According to r²SCAN+D3(BJ), InGaS$_{3}$ (No. 36) has a unit cell volume (Z = 4) of 444.5 Å³.
At the DFT (PBEsol) level, In$_{2}$Ga$_{3}$AlAs$_{5}$P (No. 8) shows a unit cell volume of 575.0 Å³ and a number of formula units Z of 2.
At the r2SCAN meta-GGA level, Zn2RhCu (P4mm) shows a conventional cell volume of 52.29 Å³ and a number of atoms in the cell of 4.
At the PET-OMAD-S (machine-learned potential) level, MgCdZnHgSe$_{4}$ (No. 25) shows a volume of the unit cell (8 atoms) of 210.1 Å³.
According to r2SCAN meta-GGA, PbZrO$_{3}$ (No. 55) has a cell volume V of 575.5 Å³, a number of formula units Z of 8 and a volume per atom of 14.39 Å³.
At the HSE06 hybrid DFT level, Zn$_{15}$Co$_{16}$SiO$_{48}$ (No. 1) shows a volume of the unit cell of 792.8 Å³ and a number of atoms in the cell of 80.
At the r2SCAN meta-GGA level, Sr2InRuO6 (P21/c) shows a cell volume of 260.6 Å³ and a number of formula units Z of 2.
According to DFT (PBEsol), Ti$_{2}$TaGe (No. 225) has a unit cell volume of 250.9 Å³ and a number of atoms in the cell of 16.
According to PET-MAD-S 1.6+D3(BJ) (machine-learned potential), AlGa$_{3}$P$_{4}$ (No. 156) has a conventional cell volume of 160.3 Å³ and a number of atoms in the cell of 8.
According to PET-MAD-S 1.6 (machine-learned potential), CaThF$_{6}$ (No. 225) has a cell volume (32 atoms) of 721.4 Å³.
At the DFT (PBEsol) level, Ni$_{8}$AgAu$_{3}$ (No. 187) shows a volume of the unit cell (Z = 1) of 154.1 Å³ and a volume per atom of 12.84 Å³.
At the r²SCAN+U level, ScTiO$_{3}$ (No. 148) shows a cell volume V (hexagonal axes, 30 atoms) of 336.3 Å³ and a volume per atom of 11.21 Å³.